First-principles data

We ran r2SCAN+U on NH5VSe2O7 [P21/m] and found that its shear modulus is 18.5 GPa, its Young's modulus is 48.1 GPa, its Poisson ratio is 0.30, its density is 3.42 g/cm³, its hydrostatic bulk modulus is 31.6 GPa and its universal anisotropy index is 4.8.
We ran r2SCAN+rVV10 on ZnIn2SnSb4 [I-42m] (at 600 K) and found that its frequency below which heat is carried in 100 nm grains (50%) is 41 cm-1 and its frequency below which heat is carried in 100 nm grains (90%) is 103 cm-1.